First-principles data

[PET-OMAD-S (machine-learned potential)] Ga2AlBi3 (space group Pmm2, orthorhombic): heat of formation = 0.08 eV/atom
[rVV10] Rb5Li6B11O22 (space group C2, monoclinic): heat of formation = -2.46 eV/atom
[PET-OMat-S (machine-learned potential)] ZrPtNi3Pd (space group Cc, monoclinic): heat of formation = -0.47 eV/atom
[r2SCAN+U] NpPO4 (space group P21/c, monoclinic): heat of formation = -3.19 eV/atom
[r²SCAN] β-calcium pentafluoroaluminate: heat of formation = -4.02 eV/atom
[r²SCAN] Ca2Rh2Al (space group Immm, orthorhombic): heat of formation = -0.67 eV/atom
[r²SCAN] ScPb3 (space group Pm-3m): heat of formation = -0.17 eV/atom
[r2SCAN+rVV10] Y2O2Te (space group I4/mmm): heat of formation = -3.30 eV/atom
[r²SCAN] SrSnS3 (space group Cmcm, orthorhombic): heat of formation = -1.24 eV/atom
[r2SCAN+rVV10] Nb3MoTe8 (space group Pm, monoclinic): heat of formation = -0.48 eV/atom
[GGA-PBEsol] LiTlInNbTe4 (space group I222, orthorhombic): heat of formation = -0.32 eV/atom
[r²SCAN] Co21GaCrB6 (space group Fm-3m, cubic), configurationally random alloy: heat of formation = -0.10 eV/atom
[r²SCAN] VWHf2C4 (space group R-3m, rhombohedral): heat of formation = -0.69 eV/atom
[HSE06+D3] B2 ruthenium monoaluminide: heat of formation = -0.86 eV/atom; vs observed: formation enthalpy -120 kJ/mol
[r²SCAN] PbLa3VO8 (space group Cmcm): heat of formation = -3.16 eV/atom
[r²SCAN] IrSc0.5Al0.5 (space group Pm-3m, cubic), configurationally random alloy: heat of formation = -1.06 eV/atom
[r²SCAN] Ti4AuZnN2 (space group P-6m2, hexagonal): heat of formation = -1.18 eV/atom
[rMS-RPBEl] Pb2CdSSe2 (space group I4mm, tetragonal) (remark: doubtful: it includes the strain energy of another functional's geometry): heat of formation = -0.41 eV/atom
[r2SCAN+rVV10] KLiAgI3 (space group P21/m, monoclinic): heat of formation = -1.08 eV/atom
[GGA-PBEsol] AgNiS2 (space group P63/mmc, hexagonal): heat of formation = -0.24 eV/atom
[r²SCAN] KMgHBr2 (space group P4/mmm, tetragonal): heat of formation = -1.33 eV/atom
[r2SCAN+rVV10] Ga2GeSe (space group I-42d): heat of formation = -0.34 eV/atom
[r²SCAN] CsTlAg2F6 (space group R3): heat of formation = -1.86 eV/atom
[r²SCAN] Pr2Ir2O7 (space group Fd-3m, cubic): heat of formation = -2.15 eV/atom
[PET-OMat-S (machine-learned potential)] TiMoSi (space group P-62m, hexagonal): heat of formation = -0.60 eV/atom
[r²SCAN] Ba3RhSe5 (space group P4/mbm): heat of formation = -1.61 eV/atom
[MS2] AuAg (space group R-3m, rhombohedral): heat of formation = -0.05 eV/atom; vs observed: Ag0.5Au0.5 (alloy, Fm-3m): formation enthalpy -0.95 kcal/mol (solid solution)
[r²SCAN] CaMgZn2O4 (space group I-42m, tetragonal): heat of formation = -2.25 eV/atom
[r²SCAN] La2Pt6AlSi (space group Pmmn, orthorhombic): heat of formation = -1.12 eV/atom
[r²SCAN] Pt2CuAg (space group R3m): heat of formation = -0.12 eV/atom
[r2SCAN0] Li3NiCoMnO6 (space group C2, monoclinic): heat of formation = -2.00 eV/atom
[r²SCAN] YNiBi0.743Sb0.257 (space group F-43m, cubic), configurationally random alloy: heat of formation = -0.81 eV/atom